Simulation summary

r2SCAN predicts that NaPbO$_{5}$As (space group C2/c, no. 15) has a shortest As–O bond length of 1.69 Å, a shortest Pb–O bond length of 2.04 Å and a shortest Na–O bond length of 2.25 Å.

r2SCAN gives Ag2CrO4 (space group Pnma) a shortest Cr–O bond length of 1.65 Å and a shortest Ag–O bond length of 2.27 Å.

r2SCAN+rVV10 predicts that C$_{9}$H$_{16}$N$_{2}$O$_{6}$ (space group Cc, no. 9) has a shortest H–N bond length of 1.02 Å, a shortest H–O bond length of 1.04 Å, a shortest C–H bond length of 1.09 Å and a shortest C–O bond length of 1.23 Å.

r2SCAN+rVV10 gives Tl$_{6}$I$_{5}$F (space group C2/m, no. 12) a shortest Tl–F bond length of 2.71 Å and a shortest Tl–I bond length of 3.36 Å.

r2SCAN+U predicts that CoZnCs$_{2}$O$_{4}$ (space group Fddd, no. 70) has a shortest Co–O bond length of 1.82 Å, a shortest Zn–O bond length of 1.96 Å and a shortest Cs–O bond length of 3.23 Å.

r2SCAN+U gives Sr2V3O9 (space group Cc) a shortest V–O bond length of 1.65 Å and a shortest Sr–O bond length of 2.53 Å.

r2SCAN+rVV10 gives C$_{16}$H$_{12}$ClFO$_{3}$S (space group P$\bar{1}$, no. 2) a shortest C–H bond length of 1.08 Å, a shortest C–F bond length of 1.35 Å, a shortest C–O bond length of 1.36 Å, a C–C nearest-neighbor distance of 1.37 Å, a shortest O–S bond length of 1.44 Å and a shortest C–Cl bond length of 1.74 Å.

r2SCAN+U predicts that NiCaNa$_{2}$F$_{6}$ (space group P2$_{1}$/c, no. 14) has a shortest Ni–F bond length of 1.99 Å, a shortest Ca–F bond length of 2.21 Å and a shortest Na–F bond length of 2.28 Å.